r2SCAN+U gives Ra3CoO5 (space group I4/mcm) (remark: One compound that might be among its lowest competing phases, Ra8Co7O21 (structure by analogy, space group Fdd2, with 72 atoms in its primitive cell), went uncalculated, so the energy above the hull may be too low) an energy above the hull (EAH) of 0.0 meV atom⁻¹.
r2SCAN+rVV10 predicts that BeBrF (space group P21/c) has an energy above the hull (EAH) of 14 meV atom⁻¹, a cohesive energy per atom of 4.40 eV per atom and a crystal density of 3.16 g/cm3.